{"formula": "Pd8GeAs2", "sg": "C2/m", "xc": "r²SCAN", "states at the Fermi level [per eV per atom]": 0.36}
{"formula": "Zr3Pd3ZnIn2", "sg": "Amm2", "xc": "r²SCAN", "states at the Fermi level per eV per atom of its element (Zr 4d)": 0.57, "states at the Fermi level per eV per atom of its element (Pd 4d)": 0.12, "states at the Fermi level per eV per atom of its element (Zn 3d)": 0.006, "states at the Fermi level per eV per atom of its element (In 5s)": 0.021, "states at the Fermi level per eV per atom of its element (In 5p)": 0.29}
{"formula": "ScZrIr6", "sg": "P4/mmm", "xc": "r²SCAN", "volume [Å³/atom]": 15}
{"formula": "silicon aluminum oxynitride glass (Al/(Si+Al) = 0.26, N/(N+O) = 0.08)", "xc": "r2SCAN+rVV10", "remark": "a learned potential made the glass", "density [g/cm³]": 2.39}
{"formula": "Cs2CuCdInS4", "sg": "Cc", "xc": "HSE", "calculated least direct gap [eV]": 2.52}
{"formula": "PrSbTe", "sg": "P4/nmm", "xc": "r2SCAN+rVV10", "nearest neighbours (Sb–Sb) [Å]": 3.07, "nearest neighbours (Pr–Te) [Å]": 3.22}
{"formula": "K3VSi2O7", "sg": "Cmcm", "xc": "r2SCAN+U", "mean electron effective mass [m_e]": 3.60}
{"formula": "Ac3SiSe2", "sg": "Immm", "xc": "r2SCAN+rVV10", "unscreened plasma energy of free electrons [eV]": 3.47, "least unscreened plasma energy over polarisations [eV]": 3.36, "lowest plasmon [eV]": 12.00, "sunlight absorbed by an opaque piece [%]": 67, "daylight through a 10 nm film [%]": 60, "width of hyperbolic range [eV]": 0.00}
{"formula": "Pb2S3", "sg": "P21/c", "xc": "r²SCAN", "lattice constant a [Å]": 8.964, "lattice constant b [Å]": 6.630, "lattice constant c [Å]": 9.557, "density [g/cm³]": 6.536, "mean distance to the nearest neighbour [Å]": 2.663, "β of the conventional cell [°]": 114.0}
{"formula": "Y2O3", "case": "Ni migration by the interstitial mechanism, bixbyite, charge 0", "xc": "r²SCAN", "remark": "this method missed its lab check", "migration barrier (in all three dimensions) [eV]": 1.58}
{"formula": "Bi4Sb2S9", "sg": "C2/c", "xc": "r2SCAN+rVV10 shifted to the HSE06 gap", "calculated onset above band gap [eV]": 0.40, "onset of direct absorption at 10 per μm [eV]": 2.46, "direct absorption at 589 nm [per μm]": 0.00, "efficiency of an ideal solar cell 0.5 μm thick by direct absorption [%]": 13.1}
{"formula": "Sc5Ni2", "sg": "Ibam", "xc": "r²SCAN", "interband ε2 (3 eV)": 14, "interband ε2 (5 eV)": 6.0}
{"formula": "NbV2Ge6", "sg": "C222", "case": "-2.25% biaxial strain in the (010) plane", "xc": "r²SCAN", "longest distance from V to its first shell of neighbours [Å]": 2.859, "strain normal to the (010) plane [%]": 1.206}
{"formula": "Cu3SiO4", "sg": "P4/n", "xc": "r2SCAN+U+rVV10", "density [g/cm³]": 4.94, "energy above competing phases [meV/atom]": 125}
{"formula": "C16H11OCl", "sg": "P1", "xc": "r2SCAN + SOC", "valence spin splitting [meV]": 0.00, "conduction spin splitting [meV]": 0.00}
{"formula": "Co4PtZn4", "sg": "I4/mmm", "xc": "r²SCAN", "density [g/cm³]": 10.13, "cohesive energy [eV/atom]": 3.49, "states at Fermi level [per eV per atom]": 0.414}
{"formula": "YWO4", "sg": "C2", "xc": "r2SCAN+U and HSE06", "remark": "signs depend on the cell's orientation", "piezoelectric strain coefficient (d34) [pC/N]": 11.5, "piezoelectric strain coefficient (d36) [pC/N]": -3.6}
{"formula": "MgCoF5", "sg": "C2/c", "xc": "r2SCAN+U", "density [g/cm³]": 3.54}
{"formula": "Ca2Ni4SiP3", "sg": "P4mm", "xc": "r²SCAN", "absorption of a small sphere in water (400 to 700 nm) [μm²/μm³]": 18, "absorption of a small sphere in water (700 to 1350 nm) [μm²/μm³]": 10}
{"formula": "Nb2Mn3Si", "sg": "R-3m", "xc": "r2SCAN+rVV10", "density of states within about 0.2 eV of the Fermi level [states/eV per atom]": 0.805, "spin polarisation near the Fermi level [%]": 4.53, "largest spin moment on one atom [μB]": 1.853}
{"formula": "UTiF7", "sg": "P21", "xc": "r2SCAN+U", "electrons per atom (filled shells, U 6d)": 1.1, "band centre from the valence band top (filled shells, U 6d) [eV]": -6.71, "electrons per atom (filled shells, U 5f)": 2.6, "band centre from the valence band top (filled shells, U 5f) [eV]": -1.99, "electrons per atom (filled shells, Ti 3d)": 1.9, "band centre from the valence band top (filled shells, Ti 3d) [eV]": -3.61}
{"formula": "Ta2BP", "sg": "P63/mmc", "xc": "r²SCAN", "density of states within about 0.2 eV of the Fermi level [states/eV per atom]": 0.204}
{"formula": "ZnPb2HgS4", "sg": "P-42m", "xc": "r²SCAN", "formation energy [eV/atom]": -0.5}
{"formula": "Mn7SiO16", "sg": "Cmmm", "xc": "r2SCAN+U", "formation energy [eV/atom]": -2.0}
{"formula": "Ag2S3", "sg": "Fdd2", "case": "Ag 3d5/2 core level", "xc": "HSE", "binding energy from the valence band top [eV]": 366.18}
{"formula": "KYbBr3", "sg": "Pm-3m", "case": "+1.5% biaxial strain in the (111) plane, other dimensions held", "xc": "r²SCAN", "mean electron effective mass [m_e]": 0.38}
{"formula": "La6PdGa3", "sg": "Pnnm", "xc": "r²SCAN", "resistivity times mean free path along worst axis [×10⁻¹⁶ Ω m²]": 38.4}
{"formula": "MgTa4N3", "sg": "R-3m", "case": "partner: GaN(10-10)", "xc": "r2SCAN with HSE06's edges", "Schottky barrier for electrons against GaN(10−10) by r2SCAN with HSE06's edges [eV]": 2.01, "Schottky barrier for holes against GaN(10−10) by r2SCAN with HSE06's edges [eV]": 1.19}
{"formula": "CdIn4Sb4S", "sg": "R3m", "xc": "HSE", "remark": "without spin-orbit coupling", "calculated band gap [eV]": 0.3}
{"formula": "Ga2ScAsS3", "sg": "Cm", "xc": "r²SCAN", "density [g/cm³]": 3.423, "mean distance to the nearest neighbour [Å]": 2.308, "lattice constant a [Å]": 13.68, "lattice constant b [Å]": 3.879, "lattice constant c [Å]": 6.573, "β of the conventional cell [°]": 98.67}
{"formula": "IrSF", "sg": "P3m1", "xc": "SCAN+rVV10", "remark": "doubtful", "mean electron effective mass [m_e]": 1.22}
{"formula": "Ru3Ir", "sg": "Pmmn", "xc": "r²SCAN", "states at the Fermi level per eV per atom of its element (Ru 4d)": 0.77, "states at the Fermi level per eV per atom of its element (Ir 5d)": 0.55}